First-principles data

r²SCAN+rVV10 gives InI (Cmcm, No. 63) a mean phonon frequency (In) of 52 cm-1 and a mean phonon frequency (I) of 61 cm-1.
DFT-r2SCAN gives Na3VOS3 (Cmc21, No. 36) a mean phonon frequency (Na) of 153 cm-1, a mean phonon frequency (V) of 340 cm-1, a mean phonon frequency (O) of 440 cm-1 and a mean phonon frequency (S) of 212 cm-1.
DFT-r2SCAN gives InAl(BO3)2 (R-3, No. 148) a mean phonon frequency (In) of 169 cm-1, a mean phonon frequency (Al) of 408 cm-1, a mean phonon frequency (B) of 915 cm-1 and a mean phonon frequency (O) of 550 cm-1.
DFT-r2SCAN predicts that HfSb (P213, No. 198) has a mean phonon frequency (Hf) of 115 cm-1 and a mean phonon frequency (Sb) of 138 cm-1.
DFT-r2SCAN predicts that Zr3Ge (P42/n, No. 86) has a mean phonon frequency (Zr) of 145 cm-1 and a mean phonon frequency (Ge) of 181 cm-1.
DFT-r2SCAN predicts that KNO3-IV has a mean phonon frequency (K) of 120 cm-1, a mean phonon frequency (N) of 937 cm-1 and a mean phonon frequency (O) of 457 cm-1.
r²SCAN+U predicts that Mg5Ni3O8 (R-3m, No. 166) has a mean phonon frequency (Mg) of 349 cm-1, a mean phonon frequency (Ni) of 230 cm-1 and a mean phonon frequency (O) of 443 cm-1.
r²SCAN+rVV10 gives PbBrCl (Pnma) a mean phonon frequency (Pb) of 53 cm-1, a mean phonon frequency (Br) of 90 cm-1 and a mean phonon frequency (Cl) of 158 cm-1.
r²SCAN+rVV10 gives CaIn4SnS8 (R3m, No. 160) a mean phonon frequency (Ca) of 195 cm-1, a mean phonon frequency (In) of 107 cm-1, a mean phonon frequency (Sn) of 100 cm-1 and a mean phonon frequency (S) of 212 cm-1.
r²SCAN+rVV10 predicts that CdGa2SnAs4 (I-42m, No. 121) has a mean phonon frequency (Cd) of 108 cm-1, a mean phonon frequency (Ga) of 165 cm-1, a mean phonon frequency (Sn) of 139 cm-1 and a mean phonon frequency (As) of 177 cm-1.
r²SCAN+U predicts that Rb2NiF4 (I4/mmm) has a mean phonon frequency (Rb) of 96 cm-1, a mean phonon frequency (Ni) of 230 cm-1 and a mean phonon frequency (F) of 252 cm-1.
r²SCAN+rVV10 predicts that Ba2CaP2 (P21/c, No. 14) has a mean phonon frequency (Ba) of 75 cm-1, a mean phonon frequency (Ca) of 196 cm-1 and a mean phonon frequency (P) of 194 cm-1.
DFT-r2SCAN predicts that CaGe(PO4)2 (C2/c, No. 15) has a mean phonon frequency (Ca) of 183 cm-1, a mean phonon frequency (Ge) of 286 cm-1, a mean phonon frequency (P) of 655 cm-1 and a mean phonon frequency (O) of 537 cm-1.
DFT-r2SCAN gives Ga2Hf5N3 (R-3m) a mean phonon frequency (Ga) of 142 cm-1, a mean phonon frequency (Hf) of 142 cm-1 and a mean phonon frequency (N) of 505 cm-1.
DFT-r2SCAN gives Mg2Pt (I4/mcm, No. 140) a mean phonon frequency (Mg) of 225 cm-1 and a mean phonon frequency (Pt) of 99 cm-1.
DFT-r2SCAN predicts that Rb2Hg(SeO3)2 (R-3m, No. 166) has a mean phonon frequency (Rb) of 82 cm-1, a mean phonon frequency (Hg) of 77 cm-1, a mean phonon frequency (Se) of 244 cm-1 and a mean phonon frequency (O) of 380 cm-1.
DFT-r2SCAN predicts that Ca3TeO6 (R-3) has a mean phonon frequency (Ca) of 220 cm-1, a mean phonon frequency (Te) of 263 cm-1 and a mean phonon frequency (O) of 424 cm-1.
r²SCAN+U predicts that SrNi2F8 (C2, No. 5) has a mean phonon frequency (Sr) of 116 cm-1, a mean phonon frequency (Ni) of 323 cm-1 and a mean phonon frequency (F) of 316 cm-1.
DFT-r2SCAN predicts that α-B2O3 (P3121, No. 152) has a mean phonon frequency (B) of 906 cm-1 and a mean phonon frequency (O) of 587 cm-1.
r²SCAN+rVV10 gives Y2Ag2Te3Se (Cm, No. 8) a mean phonon frequency (Ag) of 68 cm-1, a mean phonon frequency (Y) of 129 cm-1, a mean phonon frequency (Te) of 106 cm-1 and a mean phonon frequency (Se) of 127 cm-1.
DFT-r2SCAN gives PbZr3O4F6 (Fm-3m, No. 225) a mean phonon frequency (Pb) of 67 cm-1, a mean phonon frequency (Zr) of 241 cm-1, a mean phonon frequency (O) of 461 cm-1 and a mean phonon frequency (F) of 298 cm-1.
r²SCAN+rVV10 predicts that alpha-SnO (P4/nmm, No. 129) has a mean phonon frequency (Sn) of 134 cm-1 and a mean phonon frequency (O) of 367 cm-1.
DFT-r2SCAN predicts that BaCaGa4O8 (Imm2) has a mean phonon frequency (Ba) of 89 cm-1, a mean phonon frequency (Ca) of 206 cm-1, a mean phonon frequency (Ga) of 255 cm-1 and a mean phonon frequency (O) of 444 cm-1.
r²SCAN+U gives La3VO6 (Cmc21) a mean phonon frequency (La) of 136 cm-1, a mean phonon frequency (V) of 284 cm-1 and a mean phonon frequency (O) of 350 cm-1.